Sc2Rh3Si [R-3m] by r²SCAN -> colour CIELAB (L*) 82, colour CIELAB (a*) -2, colour CIELAB (b*) 3, colour CIELAB (C*) 4
Zr5In2Pb [I4/mmm] by r²SCAN -> energy of formation -0.34 eV per atom
WNiPt6 [I4/mmm] by r²SCAN -> interband ε2 (0.5 eV) 139, interband ε2 (0.75 eV) 91, interband ε2 (1 eV) 65, interband ε2 (1.25 eV) 56, interband ε2 (1.5 eV) 46, interband ε2 (2 eV) 32
TaPtAl [F-43m] by PET-OMat-S (machine-learned potential) -> bulk modulus 165 GPa
K2USbO6 [Fm-3m] by r2SCAN+U -> nearest neighbours (Sb–O) 1.99 Å, nearest neighbours (U–O) 2.15 Å, nearest neighbours (K–O) 2.93 Å
molybdenum disilicide (101)/boron suboxide (10-11) by r2SCAN+rVV10 (remark: this method failed a lab check: work of separation) -> work of separation 3.22 J/m²
ordered BeSnP1.5As0.5 [C2], (001) biaxial strain, ε = -1.2% by r²SCAN -> longest distance from As to its first shell of neighbours 2.270 Å, strain normal to the (001) plane 0.764 %
Gd(OH)2Br [P21/m] by r2SCAN+rVV10 -> quadrupole coupling size (Br) 63.2 MHz, highest NQR line (Br) 34.7 MHz
CoFeP4O12 [C2/c] by r2SCAN+U -> energy above hull 0.0 meV/atom, density 3.30 g/cm³
LaGaTe2 [R-3m] by HSEsol, of the electrons alone, at long wavelengths -> birefringence 0.007, refractive index 3.184
Zr5NiSb3 [P63/mcm] by r²SCAN -> rms displacement along one axis at 298 K (Zr) 0.071 Å, rms displacement along one axis at 298 K (Ni) 0.089 Å, rms displacement along one axis at 298 K (Sb) 0.070 Å
Pt3Sn4 [R-3m] by r²SCAN -> nearest neighbours (Pt–Sn) 2.66 Å, nearest neighbours (Pt–Pt) 2.75 Å